As<sub>4</sub>Se<sub>3</sub> [#166]; r2SCAN+rVV10; E_above_hull 34 meV atom⁻¹; cohesive energy 2.97 eV atom⁻¹; density of states at the Fermi energy 0.015 per eV per atom; band-structure Sommerfeld coefficient γ<sub>band</sub> 0.28 mJ/(mol K²); D<sub>calc</sub> 5.55 g/cm^3
calcium nickel copper silicide Ca<sub>2</sub>Ni<sub>3</sub>CuSi<sub>2</sub> [#156]; r²SCAN; E_above_hull 6 meV atom⁻¹; cohesive energy 4.42 eV atom⁻¹; density of states at the Fermi energy 0.45 per eV per atom; band-structure Sommerfeld coefficient γ<sub>band</sub> 8.40 mJ/(mol K²); D<sub>calc</sub> 4.60 g/cm^3
Eu<sub>6</sub>HIn<sub>2</sub>N [#225]; r2SCAN+rVV10; E_above_hull 0.0 meV atom⁻¹; cohesive energy 3.41 eV atom⁻¹; density of states at the Fermi energy 1.16 per eV per atom; band-structure Sommerfeld coefficient γ<sub>band</sub> 27.3 mJ/(mol K²); D<sub>calc</sub> 7.39 g/cm^3
CrPd2Pt9 [P4/mmm]; r²SCAN; E_above_hull 1 meV atom⁻¹; cohesive energy 5.38 eV atom⁻¹; density of states at the Fermi energy 1.53 per eV per atom; band-structure Sommerfeld coefficient γ<sub>band</sub> 43.4 mJ/(mol K²); D<sub>calc</sub> 18.59 g/cm^3; formation energy per atom including spin-orbit coupling -0.140 eV atom⁻¹
Sc4NiIr3 [I4/mmm]; r²SCAN; E_above_hull 3 meV atom⁻¹; cohesive energy 6.24 eV atom⁻¹; density of states at the Fermi energy 0.40 per eV per atom; band-structure Sommerfeld coefficient γ<sub>band</sub> 7.52 mJ/(mol K²); D<sub>calc</sub> 10.33 g/cm^3; formation energy per atom including spin-orbit coupling -0.956 eV atom⁻¹
molybdenum manganese carbide Mo<sub>6</sub>Mn<sub>6</sub>C [#227]; r²SCAN; E_above_hull 76 meV atom⁻¹; cohesive energy 4.63 eV atom⁻¹; density of states at the Fermi energy 0.85 per eV per atom; band-structure Sommerfeld coefficient γ<sub>band</sub> 26.0 mJ/(mol K²); D<sub>calc</sub> 8.80 g/cm^3
Y-Pd-Ag-In compound Y<sub>3</sub>Pd<sub>2</sub>AgIn<sub>3</sub> [#189]; r²SCAN; E_above_hull 0.0 meV atom⁻¹; cohesive energy 4.18 eV atom⁻¹; density of states at the Fermi energy 0.51 per eV per atom; band-structure Sommerfeld coefficient γ<sub>band</sub> 10.89 mJ/(mol K²); D<sub>calc</sub> 7.76 g/cm^3
Zr-Pd-Pt compound ZrPd<sub>6</sub>Pt<sub>2</sub> [#12]; r²SCAN; E_above_hull 31 meV atom⁻¹; cohesive energy 5.08 eV atom⁻¹; density of states at the Fermi energy 0.92 per eV per atom; band-structure Sommerfeld coefficient γ<sub>band</sub> 19.53 mJ/(mol K²); D<sub>calc</sub> 13.29 g/cm^3; formation energy per atom including spin-orbit coupling -0.443 eV atom⁻¹
ruthenium aluminum germanide Ru<sub>2</sub>AlGe [#51]; r²SCAN; E_above_hull 6 meV atom⁻¹; cohesive energy 5.53 eV atom⁻¹; density of states at the Fermi energy 0.49 per eV per atom; band-structure Sommerfeld coefficient γ<sub>band</sub> 4.64 mJ/(mol K²); D<sub>calc</sub> 9.37 g/cm^3
MgPd4In3 [I4/mmm]; r²SCAN; E_above_hull 2 meV atom⁻¹; cohesive energy 3.80 eV atom⁻¹; density of states at the Fermi energy 0.31 per eV per atom; band-structure Sommerfeld coefficient γ<sub>band</sub> 5.84 mJ/(mol K²); D<sub>calc</sub> 9.67 g/cm^3
Pt-Ag-Sn compound Pt<sub>2</sub>AgSn [#225]; r²SCAN; E_above_hull 116 meV atom⁻¹; cohesive energy 4.61 eV atom⁻¹; density of states at the Fermi energy 0.37 per eV per atom; band-structure Sommerfeld coefficient γ<sub>band</sub> 3.52 mJ/(mol K²); D<sub>calc</sub> 15.12 g/cm^3; formation energy per atom including spin-orbit coupling -0.188 eV atom⁻¹
Pd-Sn-Bi compound Pd<sub>12</sub>Sn<sub>3</sub>Bi [#123]; r²SCAN; E_above_hull 1 meV atom⁻¹; cohesive energy 4.26 eV atom⁻¹; density of states at the Fermi energy 0.22 per eV per atom; band-structure Sommerfeld coefficient γ<sub>band</sub> 8.3 mJ/(mol K²); D<sub>calc</sub> 11.72 g/cm^3; formation energy per atom including spin-orbit coupling -0.416 eV atom⁻¹